DFT results

| Compound | Space group | Case | Method | Remark | Result |
|---|---|---|---|---|---|
| Ba2Cu3ZnF14 | C2/c | - | DFT (r2SCAN) | - | elastic tensor component C46 -7.0 GPa |
| MgSnTeO6 | P-31c | at T = 600 K | DFT (r2SCAN) | - | 50% thermal conductivity accumulation frequency 91 1/cm; 90% thermal conductivity accumulation frequency 211 1/cm |
| VAsO2 | C2/m | - | r²SCAN+U | - | V 3d projected DOS at the Fermi level (states/eV per V atom) 0.43; As 4s projected DOS at the Fermi level (states/eV per As atom) 0.041; As 4p projected DOS at the Fermi level (states/eV per As atom) 0.37; O 2p projected DOS at the Fermi level (states/eV per O atom) 0.037 |
| Ta2Cr3Ru | R-3m | - | MS0 | - | atomic volume 13.8 Å3/atom |
| PbAl2S4 | Cccm | p-type carriers | HSE06 + spin-orbit coupling | - | thermopower S with 1e+18 carriers/cm³ at room temperature 620 μV/K; thermopower S with 1e+19 carriers/cm³ at room temperature 422 μV/K; thermopower S with 1e+20 carriers/cm³ at room temperature 230 μV/K; thermopower S with 1e+21 carriers/cm³ at room temperature 71 μV/K |
| AgHgCl | Pmn2_1 | - | r²SCAN+rVV10 | - | electron effective mass mn* (density of states) 0.81 m0; electron effective density of states (Nc) at room temperature 1.8e+19 cm^-3; E_CB2 − E_CB1 0.00 eV; hole mass 0.24 m0; DOS effective mass m*_DOS (holes) 0.44 m0; effective density of states for holes at room temperature 7.2e+18 cm^-3 |
| Cd(SeH)Br | C2/m | - | r²SCAN+rVV10 | - | E above hull 40 meV/atom; E_coh 2.50 eV atom⁻¹; theoretical density 4.34 g/cm³ |
| Sr2GeSbAs | P21/m | - | hybrid DFT (HSE06) | - | theoretical Eg^SOC 0.00 eV |
| ZnTe | P6_422 | uniaxial strain ε = +1.5% along [0001] | hybrid DFT (HSE06) | - | average lateral strain -0.462 % |
| V3PtN | Pm-3m | - | SevenNet-0 (machine-learned potential) | - | ΔEf -0.79 eV atom⁻¹ |
| Bi2S3 | R-3c | - | r²SCAN+rVV10 | - | vibrational free energy F_vib at T = 50 K 24 meV/atom; vibrational free energy F_vib at T = 100 K 18 meV/atom; vibrational free energy F_vib at T = 200 K -8 meV/atom; vibrational free energy F_vib at T = 298 K -46 meV/atom; vibrational free energy F_vib at T = 600 K -203 meV/atom; vibrational free energy F_vib at T = 1000 K -472 meV/atom |
| LaAu3Al4 | P4/mmm | - | DFT (r2SCAN) | - | R(450 nm) 45 %; R(550 nm) 45 %; R(633 nm) 54 %; R(650 nm) 58 % |
| C3H12Li2N6O7S(100) surface | C2/c | H termination above O, from the bulk band edges | hybrid DFT (HSE06) | - | surface electron affinity 0.17 eV |
| NaCl3 | Pnma | p-type carriers | r²SCAN + spin-orbit coupling | The holes are so heavy that they may hop rather than move in bands, which the calculation assumes | thermopower S with 1e+18 carriers/cm³ at room temperature 746 μV/K; thermopower S with 1e+19 carriers/cm³ at room temperature 547 μV/K; thermopower S with 1e+20 carriers/cm³ at room temperature 350 μV/K; thermopower S with 1e+21 carriers/cm³ at room temperature 164 μV/K |
| Y3PdGa2 | P4/mmm | - | DFT (r2SCAN) | - | wavenumber of the lowest-lying optical phonon at the Brillouin zone centre (negative if imaginary) 71.48 1/cm |
| LaMgAl4 | P6/mmm | - | DFT (r2SCAN) | - | interband imaginary permittivity ε″ at 3 eV 15; interband imaginary permittivity ε″ at 5 eV 7.0 |
| VPtSe3Te | C2/m | - | rev-vdW-DF2 | - | lattice constant a 11.37 angstrom; length of lattice vector b 7.254 angstrom; c-axis length 6.449 angstrom; theoretical density 7.627 g/cm³; mean nearest-neighbour distance 2.554 angstrom; lattice parameter β (conventional cell) 90.60 degrees |
| hexagonal Laves phase LaOs2 | - | - | revPBE+D3 | - | ΔEf -0.02 eV atom⁻¹ |
| ZrAgZnSn | Pmmm | - | DFT (r2SCAN) | - | perceptual lightness L* 77; a* (CIELAB colour) -3; CIELAB b* 2; C* (CIELAB color) 4 |
| SnGeOF2 | C2/m | - | r²SCAN+rVV10 | - | maximum phonon frequency 720 1/cm; highest Γ-point LO phonon wavenumber 697 1/cm; average phonon frequency 236 1/cm; Debye temperature from the mean lattice vibrational frequency 452 K; largest gap in the phonon spectrum 12 1/cm; phonon zero-point energy EZP 43.8 meV/atom |
| CaRhSi2 | Cmcm | - | DFT (r2SCAN) | elastically unstable | elastic tensor component C44 53.6 GPa; elastic tensor component C55 31.2 GPa; elastic tensor component C66 -4.6 GPa |
| Cs2PbCrCl6 | Fm-3m | spins alternating (001) planes | DFT (PBEsol) | - | near-Fermi-level density of states (DOS, window half-width ≈ 0.4 eV) 0.209 states/eV per atom; largest on-site spin moment 3.510 Bohr magnetons; total energy with respect to the ferromagnetically initialized calculation 17.28 meV per Cr atom |
| Fe3CoSi4 | R3 | - | DFT (r2SCAN) | - | modulus of rigidity 121 GPa; Young modulus 308 GPa; Poisson ratio 0.27; theoretical density 6.52 g/cm³; K 224 GPa; Ranganathan–Ostoja-Starzewski anisotropy index 0.30 |
| BaRhSi3 | Fmm2 | - | hybrid DFT (HSE06) | - | theoretical E_gap 0.00 eV |